r2SCAN run on cobalt niobium sulfide CoNb₃S₆ (P6₃22, no. 182), (101̄1) face, outermost layer Nb, subsurface S, S, Nb, S and Co finished: work function Φ = 4.44 eV
r2SCAN run on α-Sn (Fd-3m), (110) surface, ending in half a plane of Sn over Sn finished: work function Φ = 3.77 eV [measured: Sn (I41/amd): work function = 4.38 eV (clean surface in vacuum)]
r2SCAN run on NbCrSi (P-62m), (0001) surface, ending in Nb3Si over Cr3Si2 finished: work function Φ = 3.81 eV
r2SCAN run on niobium indium antimonide Nb₆InSb (Pm3̄, no. 200), (201) face finished: work function Φ = 4.12 eV
r2SCAN run on intermetallic SrMg₂Pt (Cmcm, no. 63), (010) face, outermost layer Sr, subsurface 2 Mg finished: work function Φ = 2.44 eV
PBEsol run on Ca2Pt2Cd (Immm), (010) surface, 8.7 Å film finished: work function Φ = 3.47 eV
r2SCAN run on L12 Ni3Pd (Pm-3m), (100) surface, ending in 2 Ni over NiPd finished: work function Φ = 4.92 eV
r2SCAN run on manganese niobium selenide MnNb₃Se₆ (P6₃22, no. 182), (0001) face, outermost layer 3 Se, subsurface 3 Nb finished: work function Φ = 5.63 eV
PBEsol run on barium nickel silicide BaNi₂Si (Pmmn, no. 59), (100) face, 4.0 Å film finished: work function Φ = 2.96 eV
r2SCAN run on MoB-type tungsten monoboride, (101) face, outermost layer half a plane of B, subsurface W and B finished: work function Φ = 4.55 eV
r2SCAN run on intermetallic MgY₃Ir₃Zn₂ (Amm2, no. 38), (010) face, 12.2 Å film finished: work function Φ = 2.95 eV
r2SCAN run on NaGe₆As₆ (C2/m, no. 12), (101̄) face, outermost layer As (out of GeAs), subsurface As, Na, Ge, Ge, Ge (out of GeAs) and As finished: work function Φ = 3.62 eV
r2SCAN run on intermetallic WMo₃ (Immm, no. 71), (101) face, outermost layer Mo, subsurface W finished: work function Φ = 3.87 eV
r2SCAN run on intermetallic V₇W₆ (R3̄m, no. 166), (101̄1) face, 4.2 Å film finished: work function Φ = 4.30 eV
LDA run on calcium nickel antimonide CaNi₄Sb₂ (P4₂/mnm, no. 136), (100) face, 3.8 Å film finished: work function Φ = 4.58 eV
r²SCAN+rVV10 run on tin telluride Sn₂Te₃ (R3̄m, no. 166), (0001) face finished: work function Φ = 4.94 eV
LDA run on scandium indium nitride Sc₂InN (P6₃/mmc, no. 194), (101̄0) face, 14.0 Å film finished: work function Φ = 2.77 eV
SCAN+rVV10 run on intermetallic Pd₄Ni, (001) film, about 9 Å thick ({100} on the underlying cubic axes) finished: work function Φ = 5.22 eV
r2SCAN run on WFeP8 (P-31c), (11-20) surface, ending in P over P and P finished: work function Φ = 5.15 eV
r2SCAN run on AuAl (C2/m), (510) surface finished: work function Φ = 4.65 eV
r2SCAN run on YPaOs (Pnma), (102) surface finished: work function Φ = 3.04 eV
r2SCAN run on titanium ruthenium germanide TiRuGe (Ima2, no. 46), (101) face, outermost layer RuGe, subsurface TiRu finished: work function Φ = 4.67 eV
PBEsol run on titanium cobalt germanide TiCoGe (P6₃mc, no. 186), (101̄0) face, 6.9 Å film finished: work function Φ = 4.78 eV
r2SCAN run on scandium tungsten carbide ScWC₂ (P6₃/mmc, no. 194), (101̄0) face finished: work function Φ = 3.69 eV
r²SCAN+rVV10 run on anti-Th3P4-type Yb₄As₃, (100) face, outermost layer half a plane of As, subsurface 2 Yb finished: work function Φ = 3.58 eV
r2SCAN run on Hf3Al (P63/mmc), (20-21) surface finished: work function Φ = 4.03 eV
r²SCAN+rVV10 run on BaCu₂SnSe₄ (CBTSe) (Ama2, no. 40), (011) face, outermost layer Se, subsurface Ba₂Se₂ finished: work function Φ = 4.21 eV
r²SCAN+rVV10 run on pyrite-type rhodium ditelluride, (201) face finished: work function Φ = 4.79 eV
r2SCAN run on intermetallic Sc₂HfZn₆ (P6/mmm, no. 191), (101̄0) face, 6.4 Å film finished: work function Φ = 4.27 eV
r²SCAN+rVV10 run on BaLaO (P4/nmm), (102) surface finished: work function Φ = 2.53 eV
r2SCAN run on strontium aluminum germanide Sr₃Al₂Ge₄ (C2/m, no. 12), (100) face, outermost layer half a plane of Sr, subsurface SrGe finished: work function Φ = 2.39 eV
r2SCAN run on intermetallic Li₂₃Sr₆ (Fm3̄m, no. 225), (110) face, outermost layer Li₁₁Sr₂, subsurface 2 Li finished: work function Φ = 3.00 eV